First-principles data

1. Nb2Ni3Ga [Fmmm]: r²SCAN plasma frequency 4.24 eV, rms Fermi velocity 3.99 ×10⁵ m/s, resistivity times mean free path 12.3 ×10⁻¹⁶ Ω m², lowest plasma frequency 3.01 eV, highest plasma frequency 5.91 eV, resistivity times mean free path along best axis 7.52 ×10⁻¹⁶ Ω m²
2. TaW3Mo8 [Immm]: r²SCAN plasma frequency 7.04 eV, rms Fermi velocity 8.07 ×10⁵ m/s, resistivity times mean free path 8.43 ×10⁻¹⁶ Ω m², lowest plasma frequency 7.00 eV, highest plasma frequency 7.07 eV, resistivity times mean free path along best axis 7.96 ×10⁻¹⁶ Ω m²
3. Ba2Pd5As3 [Ibam]: r²SCAN plasma frequency 2.24 eV, rms Fermi velocity 2.54 ×10⁵ m/s, resistivity times mean free path 26.8 ×10⁻¹⁶ Ω m², lowest plasma frequency 1.60 eV, highest plasma frequency 2.96 eV, resistivity times mean free path along best axis 15.7 ×10⁻¹⁶ Ω m²
4. SrCoRhAs2 [I-4m2]: r²SCAN plasma frequency 3.32 eV, rms Fermi velocity 4.29 ×10⁵ m/s, resistivity times mean free path 21.1 ×10⁻¹⁶ Ω m², lowest plasma frequency 2.54 eV, highest plasma frequency 3.65 eV, resistivity times mean free path along best axis 17.9 ×10⁻¹⁶ Ω m²